- CuAu-ordered InGaSb₂ (P4̄m2): DFT (PBE) volume of the unit cell 134.8 Å³, number of formula units Z 1, volume per atom 33.69 Å³
- Rh₃NiAl₆ (Amm2): r2SCAN+rVV10 cell volume (20 atoms) 267.2 Å³, volume per atom 13.36 Å³
- YSc₂Al₆ (P6/mmm): MACE-MPA-0 (machine-learned potential) volume of the unit cell 172.4 Å³, number of atoms in the cell 9
- ScFeO₃ (Amm2): TM (remark: not the ground state) cell volume (Z = 2) 128.4 Å³
- zincblende AlAs (F4̄3m): SevenNet-0 (machine-learned potential) conventional cell volume (8 atoms) 188.0 Å³, volume per atom 23.50 Å³
- Sc₃Ti₂Sb₃ (P6₃/mcm): DFT (PBEsol) unit cell volume (16 atoms) 324.2 Å³
- Zr₆CN₅ (P4/mmm): SevenNet-l3i5 (machine-learned potential) conventional cell volume (Z = 1) 149.5 Å³, volume per atom 12.46 Å³
- FeV2O4 (Fd-3m): optB86b-vdW cell volume (Z = 8) 583.0 Å³, volume per atom 10.41 Å³
- CsBeCl₃ (C2/m): optPBE-vdW unit cell volume 573.2 Å³, number of formula units Z 4
- SrCaSe₄ (C2): DFT (PBEsol) volume of the unit cell 316.5 Å³, number of formula units Z 2
- BaCaCu4O4 (I-4m2): rigid-ion Morse (force field) (remark: doubtful: it relaxed to a cell whose proportions differ from the given one's by over 8%) unit cell volume 276.9 Å³, number of formula units Z 2
- KInSb (C2/m): r2SCAN+rVV10 cell volume 427.0 Å³, number of atoms in the cell 12
- NbMoCr4 (F-43m): DFT (r2SCAN) conventional cell volume 320.4 Å³, number of formula units Z 4, volume per atom 13.35 Å³
- SnSi7C8 (Pm): PET-OMAD-S+D3(BJ) (machine-learned potential) cell volume 172.7 Å³, number of formula units Z 1
- NbTa₅ (Cmmm): PET-OMAD-S (machine-learned potential) volume of the conventional unit cell (Z = 2) 211.8 Å³
- YCu₄Be (P6̄m2): DFT (r2SCAN) cell volume 84.12 Å³, number of formula units Z 1